Simulation summary

Formula; Symmetry; expt.; Functional; Mass density [g/cm3]; Formation energy ΔE_cp relative to the most competing phases [meV atom⁻¹]; Cohesive energy per atom [eV atom⁻¹]
Al1 Cu1 S4 Sn1; I-4; Al1 Cu1 S4 Sn1 (α, cubic): density 4.08 g/cm³ (direct density measurement); r2SCAN; 3.68; 35; 3.96
TlInSi2Se6; P1; -; r2SCAN+rVV10; 5.20; -18; 3.67
ordered AuBr0.5Cl0.5; I41md; -; r2SCAN+rVV10; 8.19; 20; 2.80
CsZn2AlTe4; C222; -; r2SCAN; 5.05; 56; 2.77